DFT results

compound & symmetry & method & result \\
\hline
Cu$_2$NiO$_2$ & No. 15 & r²SCAN & distance to the convex hull 157 meV atom⁻¹; atomization energy per atom 4.24 eV atom⁻¹; D$_{calc}$ 5.84 g/cm^3 \\
Pu(SeO$_3$)$_2$ & No. 14 & r2SCAN+U & distance to the convex hull 0.0 meV atom⁻¹; D$_{calc}$ 6.26 g/cm^3 \\